Calculated properties

Hf2GeSi (No. 38) / r2SCAN / unit cell volume: 139.5 Å³ / number of formula units Z: 2 / volume per atom: 17.44 Å³
Cd3STe2 (No. 8) / Stillinger-Weber (force field) / unit cell volume (24 atoms): 736.9 Å³
fcc In / MACE-MPA-0 (machine-learned potential) / volume of the conventional unit cell: 108.8 Å³ / number of atoms in the cell: 4
InAl2P3 (Cc) / r2SCAN / unit cell volume: 529.0 Å³ / number of formula units Z: 4
GaPaSnO6 (No. 163) / r2SCAN / volume of the conventional unit cell: 222.3 Å³ / number of atoms in the cell: 18 / volume per atom: 12.35 Å³
B3As2N (No. 156) / PBEsol / unit cell volume (Z = 1): 66.32 Å³
Au2GaTe3 (Cc) / r²SCAN+rVV10 / cell volume V: 707.5 Å³ / number of atoms in the cell: 24
HfTiN2O (No. 107) / HSE06 / unit cell volume: 156.1 Å³ / number of formula units Z: 2 / volume per atom: 15.61 Å³
Ni3SbSn2 (No. 191) / LDA / unit cell volume: 98.44 Å³ / number of formula units Z: 1 / volume per atom: 16.41 Å³
C4H3N3 (No. 7) / rVV10 / unit cell volume (Z = 2): 207.9 Å³
Na5CaRh2Ge2 (No. 99) / r2SCAN / cell volume V (Z = 1): 270.4 Å³
Mo4CoGaSe8 (No. 216) / r2SCAN / unit-cell volume: 1136 Å³ / number of formula units Z: 4
HgZn4Se4Te (No. 160) / MACE-MPA-0+D3(BJ) (machine-learned potential) / conventional cell volume (hexagonal axes, 30 atoms): 748.2 Å³
Zr5Ge4 (No. 62) / r2SCAN / volume of the unit cell (Z = 4): 697.0 Å³
C10H2F4O2Te (No. 2) / rVV10 / unit cell volume (Z = 2): 461.8 Å³ / volume per atom: 12.15 Å³
In2AlNAs2 (No. 8) / PET-OMAD-S (machine-learned potential) / volume of the conventional unit cell (Z = 2): 256.2 Å³
La2TiCoO6 (No. 225) / PBEsol (remark: doubtful) / volume of the conventional unit cell (Z = 4): 455.7 Å³ / volume per atom: 11.39 Å³
InGaPAs (No. 31) / GFN1-xTB (tight binding) / unit cell volume (8 atoms): 195.1 Å³
CsKFe2VO5(PO4) (No. 12) / r²SCAN+U / unit cell volume: 931.8 Å³ / number of formula units Z: 4
Bi2TeS5 (Cmcm) / r²SCAN+rVV10 / unit-cell volume: 974.1 Å³ / number of atoms in the cell: 32 / volume per atom: 30.44 Å³
ZnCN2 (No. 43) / r2SCAN / unit-cell volume (32 atoms): 418.2 Å³
o-SiP / MS2 / unit cell volume (Z = 24): 1073 Å³ / volume per atom: 22.36 Å³
HfZr3O8 (Pm) / PBEsol / volume of the unit cell: 140.1 Å³ / number of atoms in the cell: 12 / volume per atom: 11.67 Å³
wolframite-type ScNbO4 / PBEsol / unit cell volume (Z = 2): 138.4 Å³ / volume per atom: 11.53 Å³
Sr6TeSe2S3 (No. 12) / r²SCAN+rVV10 / cell volume V: 715.9 Å³ / number of atoms in the cell: 24 / volume per atom: 29.83 Å³
Zr2N2O (No. 139) / PET-OMAD-S (machine-learned potential) / volume of the unit cell (10 atoms): 175.0 Å³
Zr2CuSbP2 (No. 160) / r2SCAN / cell volume V (hexagonal axes, 18 atoms): 356.0 Å³
TlTaO3 (No. 99) / r²SCAN+rVV10 / volume of the conventional unit cell (5 atoms): 66.50 Å³
ordered Mg0.5Zn0.5O (No. 115) / LDA / cell volume (4 atoms): 45.34 Å³
TaAl (No. 187) / AM05 / cell volume V (Z = 1): 33.51 Å³
AuCuGaAl (No. 216) / SCAN / volume of the conventional unit cell: 233.9 Å³ / number of atoms in the cell: 16
Ga2PBr (No. 156) / LDA / unit-cell volume (16 atoms): 415.5 Å³ / volume per atom: 25.97 Å³